Calculated properties

| compound | space group | method | result |
|---|---|---|---|
| alpha-Ta2C | - | DFT (PBEsol) | e-ph-limited resistivity at 300 K, minimised over current direction 12.85 μΩ cm; resistivity anisotropy ρ_max/ρ_min 1.23; electron-phonon resistivity at 77 K in the Ziman approximation 1.99 μΩ cm; temperature coefficient of resistivity (TCR) due to electron-phonon scattering at 300 K 0.404 % per K; Drude scattering time τ at 300 K 26.2 fs; plasma frequency (PBEsol) 3.56 eV |
| Hf4C3N | R-3m, no. 166 | DFT (r2SCAN) | e-ph-limited resistivity at 300 K, minimised over current direction 11.28 μΩ cm |